{"formula": "Nb2PtGa3(10-10) surface", "sg": "P63/mmc", "case": "Nb2Ga-terminated, with 2 Ga beneath", "xc": "DFT-r2SCAN", "outward relaxation of surface Nb atoms relative to the slab center [Å]": -0.35, "outward relaxation of surface Ga atoms relative to the slab center [Å]": 0.19}
{"formula": "CaSn(AsO4)2", "sg": "C2/m", "case": "(11-2) surface, ending in O over O", "xc": "DFT-r2SCAN", "outward relaxation of surface O atoms relative to the slab center [Å]": -0.23}
{"formula": "K3Pt2O4(110) surface", "sg": "Cmcm", "case": "terminated by 2 K, with KO2 beneath", "xc": "DFT-r2SCAN", "outward relaxation of surface K atoms relative to the slab center [Å]": -0.10}
{"formula": "BaRuZn2Ga(100) surface", "sg": "P4/mmm", "case": "terminated by half a layer of BaZn, with RuZnGa beneath", "xc": "DFT-r2SCAN", "outward relaxation of surface Ba atoms relative to the slab center [Å]": -0.47, "outward relaxation of surface Zn atoms relative to the slab center [Å]": -0.01}